Co1 Ir2 Ni1 Si2 (space group I-4) was studied in DFT-r2SCAN, where its cell volume (Z = 4) equals 324.5 Å³ and its volume per atom equals 13.52 Å³.
Mg3 Mn3 Se4 Te2 (space group P3m1) was studied in DFT-r2SCAN (remark: not the ground state), where its cell volume equals 338.1 Å³ and its number of atoms in the cell equals 12.
Rh5 Sb1 Sc1 (space group P4/mmm) was studied in PET-MAD-S 1.6 (machine-learned potential), where its cell volume equals 114.5 Å³, its number of atoms in the cell equals 7 and its volume per atom equals 16.35 Å³.
Pd3 Se4 (space group R-3m) was studied in optB86b-vdW, where its cell volume (hexagonal axes) equals 410.1 Å³ and its number of formula units Z equals 3.